Calculated properties

RbDy(CO3)2 (space group C2/c, #15)
functional: r²SCAN shifted to the HSE06 gap
index of refraction at 589 nm for light polarized 21° from the c-axis: 1.59
real part of the refractive index for E ∥ b at 589 nm: 1.68
589 nm refractive index along an indicatrix axis inclined at 42° to a: 1.70

Y2Ag2Te3Se (space group Cm, #8)
functional: r²SCAN+rVV10 shifted to the HSE06 gap
index of refraction at 589 nm for light polarized 13° from the c-axis: 3.55
589 nm refractive index along an indicatrix axis inclined at 13° to a: 3.65
real part of the refractive index for E ∥ b at 589 nm: 3.65

KZrSnF7 (space group Pmna, #53)
functional: r²SCAN shifted to the HSE06 gap
index of refraction along a at a wavelength of 589 nm: 1.64
real part of the refractive index for E ∥ b at 589 nm: 1.64
nc(589 nm): 1.66

KZnInF6 (space group P-31c, #163)
functional: r²SCAN shifted to the HSE06 gap
ordinary index no at 589 nm (E ⊥ c): 1.42
nc(589 nm): 1.40

LiSrYS3 (space group C2/m)
functional: r²SCAN shifted to the HSE06 gap
nc(589 nm): 2.30
refractive index at 589 nm normal to the bc plane: 2.35
real part of the refractive index for E ∥ b at 589 nm: 2.36

Ba3AlBi3 (space group Cmce, #64)
functional: r²SCAN+rVV10 shifted to the HSE06 gap
index of refraction along a at a wavelength of 589 nm: 3.64
real part of the refractive index for E ∥ b at 589 nm: 3.86
nc(589 nm): 3.78

AuF2 (space group I4/mcm, #140)
functional: r²SCAN shifted to the HSE06 gap
ordinary index no at 589 nm (E ⊥ c): 2.90
nc(589 nm): 3.48

PbPdIrO6 (space group P-31c, #163)
functional: r²SCAN shifted to the HSE06 gap
ordinary index no at 589 nm (E ⊥ c): 3.36
nc(589 nm): 1.52

Tl2HfBr4Cl2 (space group C2/m, #12)
functional: r²SCAN+rVV10 shifted to the HSE06 gap
589 nm refractive index along an indicatrix axis inclined at 51° to a: 2.14
real part of the refractive index for E ∥ b at 589 nm: 2.15
index of refraction at 589 nm for light polarized 14° from the c-axis: 2.18

K2HfSnTe4 (space group P2/m, #10)
functional: r²SCAN shifted to the HSE06 gap + SOC
index of refraction along a at a wavelength of 589 nm: 2.45
real part of the refractive index for E ∥ b at 589 nm: 2.65
n(589 nm, E ⊥ ab): 2.98

C13H8Br3CuN2O (space group Pc, #7)
functional: r²SCAN+rVV10 shifted to the HSE06 gap
589 nm refractive index along an indicatrix axis inclined at 33° to a: 1.78
real part of the refractive index for E ∥ b at 589 nm: 2.16
index of refraction at 589 nm for light polarized 45° from the c-axis: 2.27

TlCd2NpO6 (space group R3, #146)
functional: r²SCAN shifted to the HSE06 gap
ordinary index no at 589 nm (E ⊥ c): 2.42
nc(589 nm): 2.59

Fe12O13 (space group P1, #1)
functional: r²SCAN+U shifted to the HSE06 gap
589 nm refractive index along an indicatrix axis inclined at 67° to a: 2.35
589 nm refractive index along an indicatrix axis inclined at 24° to a: 2.59
index of refraction at 589 nm for light polarized 32° from the c-axis: 2.65

ordered Ge0.4375Si0.5625 (space group P1, #1)
functional: r²SCAN shifted to the HSE06 gap
refractive index (589 nm, nearly ⊥ ab plane): 4.09
RI at 589 nm (vibration direction 7° from b): 4.09
index of refraction along a at a wavelength of 589 nm: 4.12

C10H10Cl2N2O2 (space group P21)
functional: r²SCAN+rVV10 shifted to the HSE06 gap
589 nm refractive index along an indicatrix axis inclined at 42° to a: 1.72
real part of the refractive index for E ∥ b at 589 nm: 1.88
index of refraction at 589 nm for light polarized 43° from the c-axis: 2.23

Cs2GeCl4 (space group I4/mmm)
functional: r²SCAN+rVV10 shifted to the HSE06 gap
ordinary index no at 589 nm (E ⊥ c): 2.65
nc(589 nm): 1.91

C6H24F6N2O2Sn (space group C2/m, #12)
functional: r²SCAN+rVV10 shifted to the HSE06 gap
index of refraction at 589 nm for light polarized 3° from the c-axis: 1.45
RI at 589 nm (almost normal to the bc plane): 1.46
real part of the refractive index for E ∥ b at 589 nm: 1.46

BaAlNpO6 (space group P312, #149)
functional: r²SCAN shifted to the HSE06 gap + SOC
ordinary index no at 589 nm (E ⊥ c): 2.14
nc(589 nm): 1.99

monoclinic Pr2SiO4Te
functional: r²SCAN shifted to the HSE06 gap
index of refraction at 589 nm for light polarized 37° from the c-axis: 2.29
589 nm refractive index along an indicatrix axis inclined at 42° to a: 2.34
real part of the refractive index for E ∥ b at 589 nm: 2.50

AgScSe2 (space group P-3m1, #164)
functional: r²SCAN shifted to the HSE06 gap
ordinary index no at 589 nm (E ⊥ c): 3.60
nc(589 nm): 3.74

C13H10N4S (space group C2/c, #15)
functional: r²SCAN+rVV10 shifted to the HSE06 gap
nc(589 nm): 1.71
real part of the refractive index for E ∥ b at 589 nm: 2.11
refractive index at 589 nm normal to the bc plane: 2.23

Zn2C (space group Fm-3m)
functional: HSE
remark: doubtful: two programs disagree under PBEsol
real part of the complex refractive index at 589 nm: 3.475

SrCoO3 (space group Pna21)
functional: r²SCAN+U shifted to the HSE06 gap
index of refraction along a at a wavelength of 589 nm: 2.75
real part of the refractive index for E ∥ b at 589 nm: 2.37
nc(589 nm): 2.36

C11H18N2Sn (space group P-1, #2)
functional: r²SCAN+rVV10 shifted to the HSE06 gap
RI at 589 nm (vibration direction 51° from b): 1.65
index of refraction at 589 nm for light polarized 35° from the c-axis: 1.85
RI at 589 nm (vibration direction 46° from b): 1.96